We ran r2SCAN on BaCdO2 in Pnma, no. 62 and found that its bulk modulus is 93 GPa.

We ran r2SCAN+D3(BJ)-ATM on Sn3GeO8 in P-4m2 and found that its volume is 13 Å³ per atom.

When Ba4Se3S in Pmmm, no. 47 is calculated with r2SCAN and r2SCAN+rVV10, the highest polar longitudinal frequency is 217 cm-1.

When Sr2InGa3 in Fmmm, no. 69 is calculated with r2SCAN, the wavelength (dip in reflectance) is 510 nm and the reflectance (dip in reflectance) is 33 %.

When conduction electrons in CsNa2BO3 in Pmmn, no. 59 is calculated with HSE06 + spin-orbit coupling, the Seebeck coefficient at 300 K (doping 1e+18 per cm³) is -385 μV/K, the Seebeck coefficient at 300 K (doping 1e+19 per cm³) is -196 μV/K and the Seebeck coefficient at 300 K (doping 1e+20 per cm³) is -60 μV/K.

We ran r2SCAN on MnNiSe2 in P-4m2, no. 115 and found that its density of states within about 0.4 eV of the Fermi level is 0.666 states/eV per atom.

We ran r2SCAN on SrCaPd5As2 in P4/mmm, no. 123 and found that its bulk modulus is 55 GPa.

When the (130) facet of Sr4LaO(BO3)3 in Cm, no. 8 is calculated with r2SCAN, the surface energy is 0.9 J/m².

We ran r2SCAN on perovskite CaHfO3 (T = 300 K) and found that its frequency below which heat is carried (50%) is 66 cm-1 and its frequency below which heat is carried (90%) is 270 cm-1.

When ThSe3 in P21/m is calculated with r2SCAN+rVV10, the electrons per atom (filled shells, Th 6d) is 2.3, the electrons per atom (filled shells, Th 5f) is 0.6, the band centre from the valence band top (filled shells, Th 5f) is -1.28 eV, the electrons per atom (filled shells, Se 4p) is 4.3 and the band centre from the valence band top (filled shells, Se 4p) is -2.06 eV.

We ran derived from HSE06, and from a hydrogen-like model (on r2SCAN's band mass), and from the study of a defect (r2SCAN, against HSE06's band edges) on In on Cd's site in LiCu3Cd6Ga4S14 in C2 and found that its formation energy of the ionised donor at the conduction-band bottom is -0.37 eV.

When a Mo3W/a-Al2O3 gate stack is calculated with r2SCAN with HSE06 band edges (remark: a learned potential made the glass; doubtful), the hole barrier is 4.283 eV.

When Sr2Cu2SbP in P-6m2, no. 187 is calculated with r2SCAN, the bulk over shear modulus is 1.60, the longitudinal sound speed is 4.56 km/s, the transverse sound speed is 2.66 km/s, the mean sound speed is 2.95 km/s, the Debye temperature is 307 K and the minimum lattice thermal conductivity is 0.67 W/(m K).

When the (10-10) surface of Sc2Co3Ga in P63/mmc (4.3 Å film) is calculated with PBEsol, the surface energy is 2.1 J/m².

When Zr8Ge7RuO32 in C2, no. 5 is calculated with HSE06, the calculated band gap is 2.4 eV.

We ran r2SCAN+rVV10 on TiP2S6 in R3, no. 146 and found that its elastic constant (C15) is 2.4 GPa.

When NaClF2 in R-3m, no. 166 is calculated with HSE06+BSE, the binding energy of the lowest direct exciton is 3.832 eV.

We ran HSE06 on a Te_Sb-H_i pair in cubic GaSb (remark: the host may rearrange around Te_Sb–H_i(0); the host may rearrange around H_i(-1)) and found that its binding energy (positive if they attract) (Te_Sb(+1) + H_i(-1) → Te_Sb–H_i(0)) is 0.73 eV.

We ran r2SCAN on LaRhZnGe2 in I-4m2, no. 119 and found that its field gradient Vzz (La) is 0.42 ×10²¹ V/m², its field gradient's asymmetry (La) is 0.00, its quadrupole coupling size (La) is 2.09 MHz, its highest NQR line (La) is 0.447 MHz, its field gradient Vzz (Rh) is -0.55 ×10²¹ V/m² and its field gradient's asymmetry (Rh) is 0.00.

We ran r2SCAN+U on KLiNpBr6 in P-31c, no. 163 and found that its site moments (Np) is 2.99 μB.

When CaAu4Zn in Cmcm, no. 63 is calculated with HSE06, the calculated band gap is 0.0 eV.

When PdAsO4·H2O in C2/c, no. 15 is calculated with r2SCAN, the mean electron effective mass is 4.70 electron masses.

When ScSbPo3 in R3m, no. 160 is calculated with HSE06+D3, the volume is 31 Å³ per atom.

When CuPt3O8 in R-3m, no. 166 is calculated with r2SCAN+U+rVV10, the field gradient Vzz (Cu) is -1.54 ×10²¹ V/m², the field gradient's asymmetry (Cu) is 0.00, the quadrupole coupling size (Cu) is 8.17 MHz and the highest NQR line (Cu) is 4.09 MHz.

We ran r2SCAN on CeThPu2N4 in P2/m, no. 10 and found that its sizes of spin moments (with spin-orbit coupling, Ce) is 0.44 μB, its sizes of spin moments (with spin-orbit coupling, Pu) is 4.19 μB and its sizes of spin moments (with spin-orbit coupling, N) is 0.13 μB.

When the neutral point defect Ga_Al in GaAlSe3 in R3c, no. 161 (30-atom supercell, elemental reference states) is calculated with r2SCAN+D4 (remark: doubtful: it includes the strain energy of another functional's geometry), the formation energy is 1.1 eV.

We ran r2SCAN on RhGa2Ge in Cmcm and found that its field gradient Vzz (Rh) is 2.96 ×10²¹ V/m², its field gradient's asymmetry (Rh) is 0.17, its field gradient Vzz (Ga) is -5.75 ×10²¹ V/m², its field gradient's asymmetry (Ga) is 0.48, its quadrupole coupling size (Ga) is 23.8 MHz and its highest NQR line (Ga) is 12.3 MHz.

When the point defect F_S in GeS2 in P42/nmc, no. 137 is calculated with r2SCAN+rVV10 with HSE06 band edges, the emission width at 300 K (hole capture at charge -1) is 0.41 eV.

We ran OFR2 on the point defect Ta_Ti in ScTiSi in P4/nmm, no. 129 (1 of 8 replaced) and found that its density of states within about 0.4 eV of the Fermi level is 0.812 states/eV per atom.

We ran r2SCAN+rVV10 on rhombohedral Al2O3(01-12)/CdTe(110) and found that its work of separation is 0.551 J/m², its shortest distance across is 2.35 Å and its interface dipole is -0.342 eV.

We ran r2SCAN on AlTe in Fm-3m, no. 225 and found that its lattice constant a is 5.839 Å, its density is 5.158 g/cm³, its mean distance to the nearest neighbour is 2.919 Å and its mean distance from Al to its 6 nearest neighbours is 2.919 Å.

We ran HSE06 on KBa2CaHf3TaO12 in P1 and found that its calculated band gap is 4.5 eV.